Simulation summary

[HSE] ZnV3O13P3 [P2_1]: theoretical band gap = 2.32 eV
[HSE] Zn3S2Te [R3m]: theoretical smallest direct gap = 1.324 eV
[r²SCAN] K8Sr8PbSn7HCl38F [P1]: volume = 27.1 Å³/atom
[r²SCAN] CrU3Sb5 [P6_3/mcm]: states at the Fermi level = 0.70 per eV per atom